Sr<sub>4</sub>HfO<sub>6</sub> (R-3c) / r²SCAN / volume of the conventional unit cell (hexagonal axes, Z = 6): 1034 Å³ / volume per atom: 15.66 Å³
Hf<sub>3</sub>NbCN<sub>2</sub> (I4mm) / MACE-MPA-0 (machine-learned potential) / volume of the conventional unit cell: 184.5 Å³ / number of formula units Z: 2
CoAsS (Pbca) / r²SCAN / volume of the conventional unit cell (24 atoms): 348.2 Å³
Rb2KVH6 (Fm-3m) / r²SCAN / volume of the conventional unit cell: 676.8 Å³ / number of formula units Z: 4
ScInSe2 (R3m) / GGA-PBEsol / volume of the conventional unit cell (hexagonal axes, Z = 3): 291.1 Å³ / volume per atom: 24.26 Å³
Mg<sub>2</sub>Cd<sub>4</sub>Te<sub>5</sub>S (Cm) / r²SCAN / volume of the conventional unit cell: 784.5 Å³ / number of formula units Z: 2
Fe<sub>12</sub>Ge<sub>3</sub>As<sub>2</sub> (R32) / r²SCAN / volume of the conventional unit cell (hexagonal axes): 663.0 Å³ / number of atoms in the cell: 51 / volume per atom: 13.00 Å³
Na<sub>2</sub>InGaS<sub>4</sub> (I-4) / PET-OMAD-S (machine-learned potential) / volume of the conventional unit cell (16 atoms): 390.9 Å³